formula; symmetry; method; remark; result
trititanium aluminide; Fm-3m, #225; r2SCAN; -; total spin moment per formula unit 2.4 μB
RhNaGeO4; P4122, #91; r2SCAN; -; net magnetic moment 0.00 μB per formula unit
scandium bismuth manganese oxide ScBi4Mn3O12; C2, #5; PBE+U; -; net magnetic moment 12.0 μB per formula unit
A-type europium sesquioxide; -; PBEsol+SOC; -; magnetic moment 11.92 μB per formula unit
titanium germanide Ti6Ge5; Ibam, #72; PBEsol; -; net magnetic moment 0.00 μB per formula unit
Ti-Fe-Ir compound Ti4Fe3Ir; P4/mmm, #123; BEEF-vdW; -; total magnetic moment per formula unit 0.67 μB
Mn-Co-Pt-Ni compound MnCoPtNi; Pmmm, #47; LDA; another spin order may be lower; magnetic moment 4.02 μB/formula unit
Ca-Bi compound Ca5Bi3; P63/mcm, #193; r2SCAN+rVV10; -; magnetic moment 0.93 μB per formula unit
Zr4GaN2; P63/mmc; r2SCAN; -; magnetic moment 0.00 μB per formula unit
Zr4ScTe2Se6; C2/m, #12; r2SCAN; -; total magnetic moment 0.00 μB/formula unit
FeMg2; Cmcm; PBEsol; another spin order may be lower; net magnetic moment 2.25 μB/formula unit
CoAg; P4/mmm; PBEsol; another spin order may be lower; magnetic moment 1.72 μB per formula unit
Zn4Se3S; R3m, #160; r2SCAN+rVV10; -; total magnetic moment 0.00 μB/formula unit
nickel niobium nitride NiNb2N4; C2/c, #15; r2SCAN; -; magnetic moment 0.00 μB per formula unit
potassium titanium copper arsenide KTiCuAs2; I-4m2, #119; r2SCAN+rVV10; -; magnetic moment 0.00 μB/formula unit
popovite (Cu5O10As2); -; r2SCAN; -; net magnetic moment 0.00 μB per formula unit